r2SCAN+rVV10 predicts that orthorhombic PdF4 (palladium tetrafluoride) (space group Cmce, No. 64) has a shortest Pd–F distance of 1.88 Å.